First-principles data

When B6Sb (space group R-3m) is calculated with DFT (r2SCAN), the energy separation between the two highest valence bands is 0.00 eV.

We ran r2SCAN+rVV10 on LaAg₅Te₄ (space group Immm) and found that its energy separation between the two highest valence bands is 0.13 eV.

When Ba₂B₂O₅ (space group P2₁/c) is calculated with DFT (r2SCAN), the energy separation between the two highest valence bands is 0.00 eV.

We ran r2SCAN+rVV10 on Rb₆ZnS₄ (space group P6₃mc) and found that its energy separation between the two highest valence bands is 0.00 eV.